Computed values

We ran r2SCAN meta-GGA on HfTi2N (space group C2/m) and found that its E_form is -1.03 eV atom⁻¹.
We ran PET-OMat-S (machine-learned potential) on Ta4CuNiAl4 (space group Amm2, no. 38) and found that its E_form is -0.26 eV atom⁻¹.
We ran r2SCAN meta-GGA on CaMgGe3 (space group Pmn2_1, no. 31) and found that its E_form is -0.24 eV atom⁻¹.
When SbGa4PAs4 (space group R3m, no. 160) is calculated with DFT (PBEsol), the E_form is -0.14 eV atom⁻¹.